## Cu2Au7 in P-31m
HSE06 hybrid DFT results
density of states within about 0.4 eV of the Fermi level: 0.219 states/eV per atom
shear modulus (Hill average): 18.99 GPa
Young's modulus (Hill average): 54.54 GPa
elastic constant C11: 170.1 GPa
elastic constant C12: 136.1 GPa
elastic constant C13: 115.4 GPa